Computed values

| Crystal | Symmetry | Theory | Result |
|---|---|---|---|
| Pt₂RhRuLa₆ | R3, No. 146 | r2SCAN | shear elastic modulus 16.0 GPa; Young's modulus E 42.6 GPa; Poisson's ratio ν 0.33; ρ_calc 7.79 g/cm3; modulus of hydrostatic compression 41.9 GPa; universal anisotropy index A^U 0.16 |
| Al₂ZnPt₅ | Cmmm, No. 65 | r2SCAN | shear elastic modulus 93.4 GPa; Young's modulus E 246 GPa; Poisson's ratio ν 0.32; ρ_calc 15.7 g/cm3; modulus of hydrostatic compression 224 GPa; universal anisotropy index A^U 0.36 |
| Pd₄LaSb | Cmmm, No. 65 | r2SCAN | shear elastic modulus 38.9 GPa; Young's modulus E 106 GPa; Poisson's ratio ν 0.36; ρ_calc 9.75 g/cm3; modulus of hydrostatic compression 128 GPa; universal anisotropy index A^U 0.47 |
| CuTi₃ | Pm3̄n, No. 223 | r2SCAN | shear elastic modulus 55 GPa; Young's modulus E 145 GPa |
| CuNd₂BaO₅ | P4/mbm, No. 127 | r2SCAN | shear elastic modulus 65.9 GPa; Young's modulus E 170 GPa; Poisson's ratio ν 0.29; ρ_calc 7.19 g/cm3; modulus of hydrostatic compression 134 GPa; universal anisotropy index A^U 0.26 |
| MnTiGe | P6̄2m, No. 189 | r2SCAN | shear elastic modulus 75.1 GPa; Young's modulus E 185 GPa; Poisson's ratio ν 0.23; ρ_calc 6.36 g/cm3; modulus of hydrostatic compression 114 GPa; universal anisotropy index A^U 0.36 |
| TiGe | Pnma, No. 62 | r2SCAN | shear elastic modulus 78 GPa; Young's modulus E 198 GPa |
| V₃Fe₇O₁₆ | P1, No. 1 | r2SCAN+U | shear elastic modulus 66 GPa; Young's modulus E 174 GPa |
| molybdite (molybdenum(VI) oxide) | - | r2SCAN | shear elastic modulus 38 GPa; Young's modulus E 88 GPa |
| AlFeCr₂ | Immm, No. 71 | r2SCAN | shear elastic modulus 106 GPa; Young's modulus E 246 GPa; Poisson's ratio ν 0.17; ρ_calc 6.23 g/cm3; modulus of hydrostatic compression 122 GPa; universal anisotropy index A^U 0.51 |
| GaCoSc₂Se | P4/nmm, No. 129 | r2SCAN | shear elastic modulus 56.6 GPa; Young's modulus E 140 GPa; Poisson's ratio ν 0.24; ρ_calc 5.47 g/cm3; modulus of hydrostatic compression 87.6 GPa; universal anisotropy index A^U 0.35 |
| Ag₂SrSiTe₄ | I222, No. 23 | r2SCAN+rVV10 | shear elastic modulus 13.0 GPa; Young's modulus E 34.6 GPa; Poisson's ratio ν 0.33; ρ_calc 5.81 g/cm3; modulus of hydrostatic compression 30.9 GPa; universal anisotropy index A^U 1.1 |
| Al₆Au₂Ba₂Ge₃ | I4mm, No. 107 | r2SCAN | shear elastic modulus 28.8 GPa; Young's modulus E 74.6 GPa; Poisson's ratio ν 0.29; ρ_calc 6.08 g/cm3; modulus of hydrostatic compression 58.6 GPa; universal anisotropy index A^U 0.48 |
| RhS₄ | P2₁/c, No. 14 | r2SCAN+rVV10 | shear elastic modulus 16.7 GPa; Young's modulus E 43.8 GPa; Poisson's ratio ν 0.31; ρ_calc 4.01 g/cm3; modulus of hydrostatic compression 33.2 GPa; universal anisotropy index A^U 9.7 |
| Co₂Si₃ | P3̄m1, No. 164 | r2SCAN | shear elastic modulus 107 GPa; Young's modulus E 273 GPa |
| yttrium monoxide (YO) | R3̄m, No. 166 | r2SCAN | shear elastic modulus 52 GPa; Young's modulus E 135 GPa |
| CaFeP2O7 | P-1 | r2SCAN+U | shear elastic modulus 35.5 GPa; Young's modulus E 92.5 GPa; Poisson's ratio ν 0.30; ρ_calc 3.31 g/cm3; modulus of hydrostatic compression 75.2 GPa; universal anisotropy index A^U 3.1 |
| Al₂Fe₄GeSi | P1, No. 1 | r2SCAN | shear elastic modulus 87 GPa; Young's modulus E 218 GPa |
| ZnRuCo₂C | P4/mmm, No. 123 | r2SCAN | shear elastic modulus 96.9 GPa; Young's modulus E 253 GPa; Poisson's ratio ν 0.30; ρ_calc 8.75 g/cm3; modulus of hydrostatic compression 214 GPa; universal anisotropy index A^U 0.84 |
| Sn₅CaSr₂ | Cmcm, No. 63 | r2SCAN | shear elastic modulus 20.4 GPa; Young's modulus E 51.8 GPa; Poisson's ratio ν 0.27; ρ_calc 5.50 g/cm3; modulus of hydrostatic compression 37.0 GPa; universal anisotropy index A^U 0.15 |
| Ca3Ta2O8 | C2/c | r2SCAN | shear elastic modulus 39.5 GPa; Young's modulus E 106 GPa; Poisson's ratio ν 0.34; ρ_calc 5.55 g/cm3; modulus of hydrostatic compression 109 GPa; universal anisotropy index A^U 1.7 |
| Ga₂AgSrGe | Imm2, No. 44 | r2SCAN | shear elastic modulus 31.7 GPa; Young's modulus E 81.2 GPa; Poisson's ratio ν 0.28; ρ_calc 6.38 g/cm3; modulus of hydrostatic compression 61.2 GPa |
| Pt₃CoSc₂Si₄ | P4̄m2, No. 115 | r2SCAN | shear elastic modulus 61.3 GPa; Young's modulus E 163 GPa; Poisson's ratio ν 0.33; ρ_calc 9.03 g/cm3; modulus of hydrostatic compression 156 GPa; universal anisotropy index A^U 0.32 |
| Fe₆Ni₃TeO₁₅ | R3c, No. 161 | r2SCAN+U | shear elastic modulus 85 GPa; Young's modulus E 223 GPa |
| WBC | Pnma, No. 62 | r2SCAN | shear elastic modulus 242.8 GPa; Young's modulus E 595 GPa |
| InFe₂Sc₆ | Immm, No. 71 | r2SCAN | shear elastic modulus 36 GPa; Young's modulus E 92 GPa |
| Y₂Ba₂O₅ | Ima2, No. 46 | r2SCAN | shear elastic modulus 42 GPa; Young's modulus E 110 GPa |
| ReCr₂NiO₆ | R3̄, No. 148 | r2SCAN+U | shear elastic modulus 66 GPa; Young's modulus E 170 GPa |
| InTi₄ | Immm, No. 71 | r2SCAN | shear elastic modulus 44.2 GPa; Young's modulus E 117 GPa; Poisson's ratio ν 0.32; ρ_calc 5.57 g/cm3; modulus of hydrostatic compression 106 GPa; universal anisotropy index A^U 6.0 |
| Nb₅FeO₁₄ | P1, No. 1 | r2SCAN | shear elastic modulus 65 GPa; Young's modulus E 172 GPa |
| MoCrRh2 | I4/mmm | r2SCAN | shear elastic modulus 122 GPa; Young's modulus E 310 GPa; Poisson's ratio ν 0.27; ρ_calc 10.5 g/cm3; modulus of hydrostatic compression 227 GPa; universal anisotropy index A^U 0.89 |
| Zn₃Ti₃C | Fd3̄m, No. 227 | r2SCAN | shear elastic modulus 98 GPa; Young's modulus E 239 GPa |